Calculated properties

Calculations on Ba₄NiSbO₈ [Cmmm] with r2SCAN+U yield a formation enthalpy of -2.45 eV atom⁻¹.
Calculations on NaMgAs [P4/nmm] with HSE06 yield a computed direct band gap of 1.83 eV.